Simulation summary

[r2SCAN + SOC] TlHCO2 [Pnna], holes: thermopower S with 1e+18 carriers/cm³ at 300 K = 585 uV/K, thermopower S with 1e+19 carriers/cm³ at 300 K = 388 uV/K, thermopower S with 1e+20 carriers/cm³ at 300 K = 195 uV/K, thermopower S with 1e+21 carriers/cm³ at 300 K = 51 uV/K
[HSE06 + SOC] ordered Ga0.25Al0.75N [Pmn2_1], electron carriers: thermopower S with 1e+18 carriers/cm³ at 300 K = -337 uV/K, thermopower S with 1e+19 carriers/cm³ at 300 K = -154 uV/K, thermopower S with 1e+20 carriers/cm³ at 300 K = -42 uV/K
[HSE06 + SOC] Ca1 Te4 Y2 [P2/m], electron carriers: thermopower S with 1e+18 carriers/cm³ at 300 K = -419 uV/K, thermopower S with 1e+19 carriers/cm³ at 300 K = -230 uV/K, thermopower S with 1e+20 carriers/cm³ at 300 K = -95 uV/K, thermopower S with 1e+21 carriers/cm³ at 300 K = -32 uV/K
[r2SCAN + SOC] Ca5 F1 Sb3 [I4/mcm], holes in the valence band (remark: The undoped crystal's own electrons and holes change the coefficient by 10 μV/K or more up to 10¹⁹ per cm³ at 900 K, and the second set's often at heavier doping and lower temperature too. Those values hang on the gap, and on giving electrons and holes the same relaxation time. r2SCAN usually makes a gap too narrow. HSE06 gives these bands a gap of 0.81 eV): thermopower S with 1e+18 carriers/cm³ at 300 K = 354 uV/K, thermopower S with 1e+19 carriers/cm³ at 300 K = 171 uV/K, thermopower S with 1e+20 carriers/cm³ at 300 K = 59 uV/K
[r2SCAN + SOC] Ba2 O6 Pr1 Sb1 [R-3], holes in the valence band: thermopower S with 1e+18 carriers/cm³ at 300 K = 784 uV/K, thermopower S with 1e+19 carriers/cm³ at 300 K = 586 uV/K, thermopower S with 1e+20 carriers/cm³ at 300 K = 388 uV/K, thermopower S with 1e+21 carriers/cm³ at 300 K = 192 uV/K
[r2SCAN + SOC] Ag1 As3 Sn2 [Cc], electron carriers (remark: The undoped crystal's own electrons and holes change the coefficient by 10 μV/K or more up to 10¹⁹ per cm³ at 300 K, up to 10²⁰ at 600 K and up to 10²⁰ at 900 K, and the second set's often at heavier doping and lower temperature too. Those values, of which some even have their sign reversed, hang on the overlap, and on giving electrons and holes the same relaxation time. r2SCAN can close a real gap. HSE06 gives these bands a gap of 0.04 eV): thermopower S with 1e+18 carriers/cm³ at 300 K = 10 uV/K, thermopower S with 1e+19 carriers/cm³ at 300 K = -36 uV/K, thermopower S with 1e+20 carriers/cm³ at 300 K = -72 uV/K, thermopower S with 1e+21 carriers/cm³ at 300 K = -25 uV/K
[r2SCAN + SOC] C2H5LiS [P21/c], electrons: thermopower S with 1e+18 carriers/cm³ at 300 K = -488 uV/K, thermopower S with 1e+19 carriers/cm³ at 300 K = -292 uV/K, thermopower S with 1e+20 carriers/cm³ at 300 K = -120 uV/K, thermopower S with 1e+21 carriers/cm³ at 300 K = -27 uV/K
[HSE06 + SOC] Al2 Sb2 Sr1 [R-3m], electron carriers: thermopower S with 1e+18 carriers/cm³ at 300 K = -498 uV/K, thermopower S with 1e+19 carriers/cm³ at 300 K = -304 uV/K, thermopower S with 1e+20 carriers/cm³ at 300 K = -126 uV/K, thermopower S with 1e+21 carriers/cm³ at 300 K = -29 uV/K
[HSE06 + SOC] antifluorite dirubidium sulfide, holes in the valence band: thermopower S with 1e+18 carriers/cm³ at 300 K = 814 uV/K, thermopower S with 1e+19 carriers/cm³ at 300 K = 616 uV/K, thermopower S with 1e+20 carriers/cm³ at 300 K = 418 uV/K, thermopower S with 1e+21 carriers/cm³ at 300 K = 220 uV/K
[HSE06 + SOC] H9 Li5 Pt2 [I4/mcm], electron carriers: thermopower S with 1e+18 carriers/cm³ at 300 K = -386 uV/K, thermopower S with 1e+19 carriers/cm³ at 300 K = -196 uV/K, thermopower S with 1e+20 carriers/cm³ at 300 K = -59 uV/K
[r2SCAN + SOC] Ca2 Cd1 P2 [Cmc2_1], holes in the valence band: thermopower S with 1e+18 carriers/cm³ at 300 K = 428 uV/K, thermopower S with 1e+19 carriers/cm³ at 300 K = 237 uV/K, thermopower S with 1e+20 carriers/cm³ at 300 K = 93 uV/K, thermopower S with 1e+21 carriers/cm³ at 300 K = 54 uV/K
[HSE06 + SOC] scheelite-type lanthanum orthoarsenate, electron carriers: thermopower S with 1e+18 carriers/cm³ at 300 K = -488 uV/K, thermopower S with 1e+19 carriers/cm³ at 300 K = -305 uV/K, thermopower S with 1e+20 carriers/cm³ at 300 K = -195 uV/K, thermopower S with 1e+21 carriers/cm³ at 300 K = -107 uV/K
[HSE06 + SOC] S3 Sb3 Se1 [P-1], electron carriers: thermopower S with 1e+18 carriers/cm³ at 300 K = -1 uV/K, thermopower S with 1e+19 carriers/cm³ at 300 K = -1 uV/K, thermopower S with 1e+20 carriers/cm³ at 300 K = -1 uV/K, thermopower S with 1e+21 carriers/cm³ at 300 K = 0 uV/K
[HSE06 + SOC] NiPt2Se6 [C2/m], electrons: thermopower S with 1e+18 carriers/cm³ at 300 K = -190 uV/K, thermopower S with 1e+19 carriers/cm³ at 300 K = -302 uV/K, thermopower S with 1e+20 carriers/cm³ at 300 K = -186 uV/K, thermopower S with 1e+21 carriers/cm³ at 300 K = -58 uV/K
[r2SCAN + SOC] Be1 Sb2 Sn1 [I-42d], electron carriers (remark: The undoped crystal's own electrons and holes change the coefficient by 10 μV/K or more up to 10¹⁹ per cm³ at 300 K, up to 10¹⁹ at 600 K and up to 10²⁰ at 900 K, and the second set's often at heavier doping and lower temperature too. Those values, of which some even have their sign reversed, hang on the gap, and on giving electrons and holes the same relaxation time. r2SCAN usually makes a gap too narrow. HSE06 gives these bands a gap of 0.37 eV): thermopower S with 1e+18 carriers/cm³ at 300 K = -84 uV/K, thermopower S with 1e+19 carriers/cm³ at 300 K = -198 uV/K, thermopower S with 1e+20 carriers/cm³ at 300 K = -77 uV/K, thermopower S with 1e+21 carriers/cm³ at 300 K = -33 uV/K
[r2SCAN + SOC] (NH4)2SrFe(CN)6 [P2_1/c], electron carriers (remark: The electrons are so heavy that they may hop rather than move in bands, which the calculation assumes): thermopower S with 1e+18 carriers/cm³ at 300 K = -724 uV/K, thermopower S with 1e+19 carriers/cm³ at 300 K = -526 uV/K, thermopower S with 1e+20 carriers/cm³ at 300 K = -327 uV/K, thermopower S with 1e+21 carriers/cm³ at 300 K = -126 uV/K
[r2SCAN + SOC] AuI (aurous iodide) [P4_2/ncm], holes in the valence band: thermopower S with 1e+18 carriers/cm³ at 300 K = 407 uV/K, thermopower S with 1e+19 carriers/cm³ at 300 K = 216 uV/K, thermopower S with 1e+20 carriers/cm³ at 300 K = 73 uV/K, thermopower S with 1e+21 carriers/cm³ at 300 K = 58 uV/K
[r2SCAN + SOC] O6 Sn1 Sr2 Ti1 [C2/m], holes in the valence band: thermopower S with 1e+18 carriers/cm³ at 300 K = 694 uV/K, thermopower S with 1e+19 carriers/cm³ at 300 K = 495 uV/K, thermopower S with 1e+20 carriers/cm³ at 300 K = 300 uV/K, thermopower S with 1e+21 carriers/cm³ at 300 K = 132 uV/K
[r2SCAN + SOC] As2 Ba5 O1 S1 [Cmc2_1], electron carriers (remark: The undoped crystal's own electrons and holes change the coefficient by 10 μV/K or more up to 10¹⁸ per cm³ at 900 K, and the second set's often at heavier doping and lower temperature too. Those values hang on the gap, and on giving electrons and holes the same relaxation time. r2SCAN usually makes a gap too narrow. HSE06 gives these bands a gap of 1.12 eV): thermopower S with 1e+18 carriers/cm³ at 300 K = -410 uV/K, thermopower S with 1e+19 carriers/cm³ at 300 K = -221 uV/K, thermopower S with 1e+20 carriers/cm³ at 300 K = -78 uV/K
[r2SCAN + SOC] Pb1 Sb2 Te4 [R-3m], electron carriers (remark: The undoped crystal's own electrons and holes change the coefficient by 10 μV/K or more up to 10¹⁸ per cm³ at 300 K, up to 10¹⁹ at 600 K and up to 10²⁰ at 900 K, and the second set's often at heavier doping and lower temperature too. Those values, of which some even have their sign reversed, hang on the gap, and on giving electrons and holes the same relaxation time. r2SCAN usually makes a gap too narrow. HSE06 gives these bands a gap of 0.12 eV): thermopower S with 1e+18 carriers/cm³ at 300 K = -153 uV/K, thermopower S with 1e+19 carriers/cm³ at 300 K = -105 uV/K, thermopower S with 1e+20 carriers/cm³ at 300 K = -36 uV/K
[HSE06 + SOC] NaCl-type potassium iodide, holes in the valence band: thermopower S with 1e+18 carriers/cm³ at 300 K = 607 uV/K, thermopower S with 1e+19 carriers/cm³ at 300 K = 409 uV/K, thermopower S with 1e+20 carriers/cm³ at 300 K = 219 uV/K, thermopower S with 1e+21 carriers/cm³ at 300 K = 74 uV/K
[HSE06 + SOC] α-zinc metaphosphate [C2/c], holes in the valence band: thermopower S with 1e+18 carriers/cm³ at 300 K = 758 uV/K, thermopower S with 1e+19 carriers/cm³ at 300 K = 560 uV/K, thermopower S with 1e+20 carriers/cm³ at 300 K = 364 uV/K, thermopower S with 1e+21 carriers/cm³ at 300 K = 184 uV/K
[r2SCAN + SOC] O6 Rh2 Te1 [P4_2/mnm], electron carriers (remark: The undoped crystal's own electrons and holes change the coefficient by 10 μV/K or more up to 10²⁰ per cm³ at 300 K, up to 10²⁰ at 600 K and up to 10²¹ at 900 K, and the second set's often at heavier doping and lower temperature too. Those values hang on the gap, and on giving electrons and holes the same relaxation time. r2SCAN usually makes a gap too narrow. HSE06 gives these bands a gap of 1.50 eV): thermopower S with 1e+18 carriers/cm³ at 300 K = -194 uV/K, thermopower S with 1e+19 carriers/cm³ at 300 K = -214 uV/K, thermopower S with 1e+20 carriers/cm³ at 300 K = -208 uV/K, thermopower S with 1e+21 carriers/cm³ at 300 K = -67 uV/K
[r2SCAN + SOC] Cs1 H6 Li2 N3 [Cmcm], electron carriers: thermopower S with 1e+18 carriers/cm³ at 300 K = -399 uV/K, thermopower S with 1e+19 carriers/cm³ at 300 K = -209 uV/K, thermopower S with 1e+20 carriers/cm³ at 300 K = -67 uV/K